{"formula": "BaSe2S", "sg": "P-421m", "xc": "PBEsol+D3", "cell volume (8 atoms) [Å³]": 207.1}
{"formula": "LiPt3", "sg": "Pm-3m", "xc": "PET-OMAD-S (machine-learned potential)", "cell volume [Å³]": 55.92, "number of atoms in the cell": 4}
{"formula": "NiLiPd6Pt4", "sg": "I4/mmm", "xc": "PBEsol", "cell volume [Å³]": 336.4, "number of formula units Z": 2}
{"formula": "PdNb2", "sg": "I4/mcm", "xc": "MACE-MPA-0 (machine-learned potential)", "cell volume [Å³]": 210.7, "number of formula units Z": 4}
{"formula": "Si3GeSn2", "sg": "Imm2", "xc": "PET-OMat-S (machine-learned potential)", "cell volume (Z = 2) [Å³]": 309.0, "volume per atom [Å³]": 25.75}
{"formula": "SnCoFe2", "sg": "F-43m", "xc": "BEEF-vdW", "cell volume (16 atoms) [Å³]": 216.8}
{"formula": "SnCuSb2", "sg": "Cmmm", "xc": "r2SCAN", "cell volume [Å³]": 193.8, "number of atoms in the cell": 8}
{"formula": "SrAs2Se4", "sg": "P1", "xc": "TM", "cell volume (Z = 1) [Å³]": 195.6}
{"formula": "OsMg2H6", "sg": "Fm-3m", "xc": "PW91", "cell volume [Å³]": 296.0, "number of atoms in the cell": 36}
{"formula": "AgWZr", "sg": "P4/nmm", "xc": "PBEsol", "cell volume [Å³]": 106.9, "number of formula units Z": 2, "volume per atom [Å³]": 17.82}
{"formula": "Al2In4As5N", "sg": "Cm", "xc": "PBE", "cell volume (Z = 2) [Å³]": 593.3}
{"formula": "AuWSe4", "sg": "P2/m", "xc": "HSE03", "cell volume [Å³]": 142.6, "number of atoms in the cell": 6}